formula & symmetry & functional & calculated band gap [eV] \\
\hline
calcium cobalt iridium oxide Ca$_{3}$CoIrO$_{6}$ & #15 & HSE & 1.71 \\
Ag$_{2}$Ba$_{2}$S$_{2}$Se & #12 & HSE & 1.94 \\